Calculated properties

Sr$_{2}$N$_{2}$H (No. 15) | BEEF-vdW | cell volume 373.7 Å³ | number of formula units Z 4 | volume per atom 18.69 Å³
In6P3AsSb2 (P3m1) | HISS | cell volume (Z = 1) 342.2 Å³
Ga2TiO5 (Cmcm) | r2SCAN | cell volume 354.9 Å³ | number of formula units Z 4
InAl$_{2}$NP$_{2}$ (No. 156) | PBEsol | cell volume 111.3 Å³ | number of atoms in the cell 6